Calculated properties

| crystal | space group | system | theory | remark | result |
|---|---|---|---|---|---|
| Hf5ZrC3N3 | Amm2 | neutral C-on-N antisite (next to 5 Hf and 1 Zr), 24-atom cell | r²SCAN | - | mean outward shift of the defect site's first shell of neighbours -0.020 Å; largest shift of a host atom 0.027 Å |
| sapphire (aluminium oxide) | - | O$_{\mathrm{i}}$-C$_{\mathrm{Al}}$ pair | HSE | some electrons of C_Al–O_i(-5) may be the host's own; C_Al–O_i(-5) may not be converged; C_Al–O_i(-7) is lower with its parts further apart; the host may rearrange around C_Al–O_i(-7); some electrons of C_Al–O_i(-7) may be the host's own; C_Al–O_i(-7) may not be converged | transition level above valence band (-5/-7) 7.69 eV; transition level below conduction band (-5/-7) 0.42 eV |
| trigonal copper(II) telluride | P$\bar{3}$m1 | - | r2SCAN+D4 | - | net magnetic moment 0.00 μB/atom |
| monoclinic InIr$_2$Mg$_8$ | C2/m | - | r²SCAN | - | bulk modulus 47 GPa |
| orthorhombic MgEu$_4$C$_3$P$_2$ | Pnma | - | r²SCAN | - | net magnetic moment 2.80 μB/atom |
| Y6Ge2SbSe3 | C2/m | - | r2SCAN+rVV10 | - | field gradient Vzz (Ge) 0.88 ×10²¹ V/m²; field gradient's asymmetry (Ge) 0.19; quadrupole coupling size (Ge) 4.18 MHz; highest NQR line (Ge) 0.695 MHz; field gradient Vzz (Sb) 2.09 ×10²¹ V/m²; field gradient's asymmetry (Sb) 0.31 |
| tetragonal Ir$_6$CoV | P4/mmm | - | r²SCAN | - | largest spin moment within a sphere 2.14 μB |
| NiInSn | I4/mmm | - | GGA-PBEsol | - | volume 19.1 Å³/atom |